Computed values

r2SCAN run on AlRh8 (I4/mmm) finished: DOS at the Fermi level = 1.18 per eV per atom
r2SCAN+rVV10 run on GaBa12Si3S20 (Pm) finished: hull distance = 15 meV atom⁻¹, energy of cohesion = 4.95 eV per atom, mass per unit volume = 4.18 g/cc
r2SCAN+rVV10 run on C6H8N2S4 (P21/c) finished: VB1–VB2 splitting = 0.00 eV
r2SCAN run on Al2PdSr2 (C2/c) finished: Fermi-level DOS projected onto Sr 4d orbitals (per eV per Sr atom) = 0.43, Fermi-level DOS projected onto Pd 4d orbitals (per eV per Pd atom) = 0.18, Fermi-level DOS projected onto Al 3p orbitals (per eV per Al atom) = 0.55
r2SCAN run on ordered AlP0.6As0.2Sb0.2 (R3m) finished: electron effective mass = 0.34 m0
r2SCAN+rVV10 shifted to the HSE06 gap run on AlFeH3 (Cmcm) finished: calculated onset–gap separation (E_onset − E_gap) = 0.02 eV, optical absorption edge at 10 μm⁻¹ (direct transitions only) = 1.22 eV, optical absorption coefficient for vertical transitions at a wavelength of 589 nm = 2.8 per μm, maximum theoretical PV efficiency for a 0.5-micrometer-thick absorber (direct absorption only) = 31.8 %
r2SCAN run on Sc6GeP2Te3 (C2/m) finished: elastic constant C11 = 171 GPa, elastic constant C12 = 31.1 GPa, elastic constant C13 = 37.8 GPa, elastic constant C22 = 149 GPa, elastic constant C23 = 59.8 GPa, elastic constant C33 = 142 GPa
r2SCAN run on ScCsH2As2O8 (P-1) finished: G-modulus = 22.8 GPa, modulus of elasticity = 58.6 GPa, ν = 0.28, mass per unit volume = 3.83 g/cc, bulk modulus B = 43.7 GPa, universal anisotropy factor A_U = 0.77